First-principles data

- TlYbSe2 (R-3m): r2SCAN+rVV10 electronic DOS at the Fermi energy 0.66 per eV per atom
- NbMo (C2/m): r2SCAN λ 0.326, mean free path of electrons at room temperature 12.29 nm
- Ga3AsSb2 (P3m1), at 8 GPa: HISS+SOC V/N 23.8 A^3/atom
- Sr3CaIrO6 (R-3c): r2SCAN Nv at room temperature 1.6e+20 per cm³, energy separation to the next valence band of the same spin 0.01 eV, magnitude of the VBM offset between spin channels 0.17 eV